Computed values

hexagonal MoSeTe [No. 187] / rev-vdW-DF2 / unit cell volume: 136.8 Å³ / number of formula units Z: 2
Ni3Au2 [R-3m] / SevenNet-0 (machine-learned potential) / unit cell volume (hexagonal axes, Z = 3): 215.3 Å³
Cd4Zn4S5Se3 [R3m] / DFT (PBEsol) / volume of the conventional unit cell (hexagonal axes, 48 atoms): 1106 Å³ / volume per atom: 23.05 Å³
ZnScAlSSe3 [P1] / SevenNet-l3i5 (machine-learned potential) / unit-cell volume (7 atoms): 185.2 Å³
monoclinic CsCrSn3O8 [No. 8] / PBE+U / unit cell volume: 367.4 Å³ / number of formula units Z: 2
hexagonal HfZrIn [No. 194] / PET-OMAD-S (machine-learned potential) / volume of the conventional unit cell: 128.0 Å³ / number of atoms in the cell: 6
monoclinic Ca3LaPd2Zn4 [No. 5] / HISS / unit cell volume: 456.8 Å³ / number of formula units Z: 2
monoclinic Ca2RhSnGe [No. 12] / r2SCAN meta-GGA / unit cell volume (20 atoms): 470.0 Å³